Computed values

## TlZnInCl6 (P312, No. 149)
r²SCAN results
volume: 28.8 Å³/atom

## NaCl-type yttrium monocarbide
r²SCAN results
energy of formation: -0.15 eV/atom

## La2O2Te (lanthanum oxytelluride) (I4/mmm, No. 139), holes
r2SCAN+SOC results
Seebeck coefficient at 300 K (doping 1e+18 per cm³): 484 μV/K
Seebeck coefficient at 300 K (doping 1e+19 per cm³): 294 μV/K
Seebeck coefficient at 300 K (doping 1e+20 per cm³): 160 μV/K
Seebeck coefficient at 300 K (doping 1e+21 per cm³): 89 μV/K

## Ni3Pd2Si5 (P21/c)
r²SCAN results
bulk modulus: 168 GPa

## rock-salt cerium antimonide
r2SCAN+rVV10 results
permittivity at 633 nm (ε1): 9.2
permittivity at 633 nm (ε2): 11

## ScZnGaSi (Pmmm, No. 47)
r²SCAN results
shear modulus: 46.5 GPa
Young's modulus: 119 GPa
Poisson ratio: 0.28
density: 5.40 g/cm³
hydrostatic bulk modulus: 90.3 GPa
universal anisotropy index: 0.20

## D022 TaAl3 (I4/mmm), -1% biaxial strain in the (001) plane
r²SCAN results
density of states within about 0.2 eV of the Fermi level: 0.149 states/eV per atom
energy relative to the unstrained cell: 3.525 meV/atom
mean in-plane stress, positive in tension: -3.682 GPa
mean Fermi velocity: 3.544 10⁵ m/s

## Ag8Zn2Ga (C2/m, No. 12)
r²SCAN results
volume: 16.6 Å³/atom

## Sr2AuP (P21/m)
r2SCAN+rVV10 results
mean Bader charge (Sr): 1.41 e
mean Bader charge (Au): -1.12 e
mean Bader charge (P): -1.70 e

## BaSr2S3 (P-3m1, No. 164), temperature: 600 K
r2SCAN+rVV10 results
cubic forces at classical thermal displacements percent of harmonic: 26
four phonon percent of heat carrying phonons scattering: 12
tunnelling percent of conductivity: 5

## Ni2RhPt5 (Pbam, No. 55)
r²SCAN results
volume: 14.1 Å³/atom

## BaSnF6 (barium hexafluorostannate) (R-3m, No. 166)
r²SCAN results
elastic constant (C11): 97.7 GPa
elastic constant (C12): 44.4 GPa
elastic constant (C13): 27.5 GPa
elastic constant (C33): 115 GPa
elastic constant (C44): 17.9 GPa
elastic constant (C14): -3.1 GPa

## CoPtCuAl6 (P4mm, No. 99)
BLYP results
remark: doubtful: it includes the strain energy of another functional's geometry
energy of formation: -0.45 eV/atom

## Hf2ZnSi2 (C2/m)
r²SCAN results
mean Bader charge (Hf): 1.38 e
mean Bader charge (Zn): -0.42 e
mean Bader charge (Si): -1.17 e

## Co3Ge (Cmcm, No. 63)
r²SCAN results
interband ε2 (3 eV): 12
interband ε2 (5 eV): 8.1

## HfTa2Al2 (P4/mbm, No. 127)
r²SCAN results
plasma frequency: 4.25 eV
rms Fermi velocity: 5.07 ×10⁵ m/s
resistivity times mean free path: 14.2 ×10⁻¹⁶ Ω m²
lowest plasma frequency: 2.49 eV
highest plasma frequency: 6.47 eV
resistivity times mean free path along best axis: 6.26 ×10⁻¹⁶ Ω m²

## PbCuIrO5 (C2/c, No. 15)
r²SCAN results
states at Fermi level with spin-orbit coupling: 0.18 per eV per atom

## Ca5PtAu4 (P4/mmm)
r²SCAN results
energy of formation: -0.84 eV/atom

## LaF3 (lanthanum trifluoride) (P63cm, No. 185)
r²SCAN results
largest Pockels coefficient: 0.56 pm/V
largest n3r: 2.55 pm/V
largest n3r over the permittivity along the field: 0.18 pm/V

## KRu4O8 (I4/m)
r²SCAN results
states at the Fermi level: 0.30 per eV per atom

## Au4InGeSb2 (Fmmm)
r²SCAN results
reflectance (450 nm): 83 %
reflectance (550 nm): 83 %
reflectance (633 nm): 77 %
reflectance (650 nm): 76 %

## TbN (Fm-3m)
r²SCAN results
strongest infrared line: 130 cm-1
strongest infrared line's intensity: 5040 km/mol
total infrared intensity: 5040 km/mol
highest polar longitudinal frequency: 505 cm-1

## C16H10 (P21/c)
HSE06 results
calculated band gap: 2.96 eV

## cubic yttria (Ia-3, No. 206), Be_Y, position 8a, x/a = 0, y/b = 0, z/c = 0
r2SCAN with HSE06 band edges results
zero phonon line (electron capture at charge 0): 4.12 eV
relaxation energy (electron capture at charge 0): 1.12 eV
mean phonon energy (electron capture at charge 0): 50 meV
lower bound on the Huang Rhys factor (electron capture at charge 0): 22.5
classical barrier to nonradiative capture (electron capture at charge 0): 2.00 eV
emission peak if radiative (electron capture at charge 0): 3.00 eV

## La3NbO7 (Cmcm), holes
r2SCAN+SOC results
highest power factor over relaxation time (300 K): 8.0 ×10¹⁰ W/(m K² s)
highest power factor over relaxation time (600 K): 16 ×10¹⁰ W/(m K² s)
highest power factor over relaxation time (900 K): 19 ×10¹⁰ W/(m K² s)

## YSc2Ga6 (P6/mmm, No. 191)
r²SCAN results
mean interband ε2 from 800 to 2500 nm: 23

## Na2BrCl (R-3m, No. 166)
HSE06 results
calculated least direct gap: 5.53 eV
calculated band gap with spin-orbit coupling: 5.35 eV
calculated least direct gap with spin-orbit coupling: 5.35 eV

## SrFePdP (P4/nmm, No. 129)
r²SCAN results
nearest neighbours (Fe–P): 2.30 Å
nearest neighbours (Pd–Pd): 2.71 Å
nearest neighbours (Sr–Pd): 3.11 Å

## Ni6GeTe2 (I4mm, No. 107)
r²SCAN results
elastic constant (C11): 189 GPa
elastic constant (C12): 60.1 GPa
elastic constant (C13): 112 GPa
elastic constant (C33): 169 GPa
elastic constant (C44): 67.6 GPa

## BaMn2Ga9 (P6/mmm, No. 191)
r²SCAN results
nearest neighbours (Mn–Ga): 2.35 Å
nearest neighbours (Ba–Ga): 3.55 Å

## ZnLuNO (Pmma, No. 51)
rev-vdW-DF2 results
calculated band gap: 0.91 eV

## K3Na2TeO6 (C2/m, No. 12)
r²SCAN results
sizes of spin moments (with spin-orbit coupling, O): 0.15 μB
net spin moment (with spin-orbit coupling): 1.00 μB per formula unit